r2SCAN meta-GGA gives Ti2Pt3Zn2 [R-3m] a bulk modulus B_0 of 161 GPa.
optB88-vdW predicts that rutile magnesium difluoride [P4_2/mnm, no. 136] has a bulk modulus B_0 of 99 GPa. In the lab, it shows a bulk modulus of 99.1 GPa.
r2SCAN+rVV10 predicts that tetragonal CsRbK2OI2 [I4mm, no. 107] has a bulk modulus B_0 of 16 GPa.
r2SCAN meta-GGA predicts that orthorhombic Cs2Li14Pb3O14 [Immm, no. 71] has a bulk modulus B_0 of 81 GPa.
r2SCAN+U predicts that hexagonal Co3MnO8 [P6_3mc, no. 186] has a bulk modulus B_0 of 160 GPa.
optB86b-vdW predicts that cubic ZrOs2Sn [Fm-3m, no. 225] has a bulk modulus B_0 of 229 GPa.
r2SCAN meta-GGA predicts that tetragonal Fe5Ni2Pt [I4/mmm, no. 139] has a bulk modulus B_0 of 191 GPa.
r2SCAN meta-GGA predicts that orthorhombic MgCuGa [Amm2, no. 38] has a bulk modulus B_0 of 87 GPa.
r2SCAN meta-GGA gives tetragonal Ca2Ni4AlSi3 [P-4m2, no. 115] a bulk modulus B_0 of 116 GPa.
r2SCAN meta-GGA predicts that WPt2 [Cmcm] has a bulk modulus B_0 of 314 GPa.
r2SCAN meta-GGA gives orthorhombic ThOs2B2 [Fddd, no. 70] a bulk modulus B_0 of 223 GPa.
r2SCAN meta-GGA gives ScMg5Au6 [Immm] a bulk modulus B_0 of 94 GPa.
r2SCAN+U gives orthorhombic BiFe(SeO3)3 [P2_12_12_1, no. 19] a bulk modulus B_0 of 45 GPa.
r2SCAN meta-GGA gives monoclinic mercury(II) chromate (HgCrO4) [P2_1/c, no. 14] a bulk modulus B_0 of 28 GPa.
r2SCAN+U gives triclinic MgVF6 [P-1, no. 2] a bulk modulus B_0 of 22 GPa.
r2SCAN+rVV10 gives hexagonal lead(II) telluride (PbTe) [P6_3/mmc, no. 194] a bulk modulus B_0 of 45 GPa. When PbTe (Fm-3m) is measured, the bulk modulus is 39.8 GPa.
r2SCAN meta-GGA predicts that orthorhombic Mn8Ge [Fmmm, no. 69] has a bulk modulus B_0 of 81 GPa.
r2SCAN meta-GGA predicts that cubic Mg3Ga [Pm-3m, no. 221] has a bulk modulus B_0 of 47 GPa.
DFT (PBEsol) predicts that cubic MnRuCoSi [F-43m, no. 216] has a bulk modulus B_0 of 256 GPa.
r2SCAN meta-GGA gives monoclinic Mn2TiSe4 [Cm, no. 8] a bulk modulus B_0 of 52 GPa.
r2SCAN meta-GGA predicts that Sr4PtZn3 [Pmm2] has a bulk modulus B_0 of 31 GPa.
r2SCAN meta-GGA gives tetragonal CsSrRu4As4 [P4/nmm, no. 129] a bulk modulus B_0 of 60 GPa.
r2SCAN meta-GGA predicts that MoPt2Si3 [Pmc21] has a bulk modulus B_0 of 208 GPa.
r2SCAN meta-GGA gives tetragonal MnFe2Pt [I4/mmm, no. 139] a bulk modulus B_0 of 160 GPa.